Computed values

- orthorhombic NH₄NaSO₄·2H₂O in P2₁2₁2₁: r2SCAN NLO coefficient d_powder 0.12 pm/V, maximum second-order NLO coefficient d for co-polarized fundamental and SH waves 0.16 pm/V, Miller δ 0.077 pm/V